Simulation summary

r2SCAN run on sodium bismuth titanate [Fm-3m, #225] finished: unit-cell volume = 460.4 Å³, number of atoms in the cell = 40, volume per atom = 11.51 Å³
SevenNet-0 (machine-learned potential) run on TaMoC2 [Imm2, #44] finished: unit-cell volume = 88.84 Å³, number of formula units Z = 2
HSE06 run on Ga3BN2P2 [P-4m2] finished: unit-cell volume (Z = 1) = 107.2 Å³
HSE06 run on Ru7Rh2 [P-31m, #162] finished: unit-cell volume (Z = 1) = 119.7 Å³, volume per atom = 13.30 Å³
LDA run on SnTi2O [Cmmm] finished: unit-cell volume (Z = 2) = 119.3 Å³
PBE+D3(BJ) run on Al4TeSe2S [P3m1] finished: unit-cell volume (8 atoms) = 200.4 Å³, volume per atom = 25.05 Å³
r2SCAN run on PrNi2P2 [I4/mmm, #139] finished: unit-cell volume = 150.3 Å³, number of formula units Z = 2
PBEsol run on NbWHf2O8 [Cm, #8] finished: unit-cell volume = 307.4 Å³, number of atoms in the cell = 24
r2SCAN run on Al2CO [Pna21] finished: unit-cell volume = 177.9 Å³, number of formula units Z = 4
PET-OMAD-S (machine-learned potential) run on Zn3AsBr3 [Pm, #6] finished: unit-cell volume = 188.9 Å³, number of atoms in the cell = 7
r2SCAN+rVV10 run on CdAl2SiAs4 [I-42m, #121] finished: unit-cell volume = 370.2 Å³, number of formula units Z = 2
PBE run on K3NaSn3Se8 [P4/nbm, #125] finished: unit-cell volume (30 atoms) = 976.2 Å³
PBE run on ScFe4Ag2In2 [P63/mmc, #194] finished: unit-cell volume = 315.7 Å³, number of atoms in the cell = 18
r2SCAN run on Sr2IrTaO6 [I4/m] finished: unit-cell volume = 252.6 Å³, number of atoms in the cell = 20
mBEEF run on Pb2TiZrO6 [P4mm, #99] (remark: doubtful: it relaxed to a cell whose proportions differ from the given one's by over 8%) finished: unit-cell volume = 143.6 Å³, number of formula units Z = 1, volume per atom = 14.36 Å³
r2SCAN run on La4Ru2Ag3 [C2/c, #15] finished: unit-cell volume = 948.2 Å³, number of formula units Z = 4, volume per atom = 26.34 Å³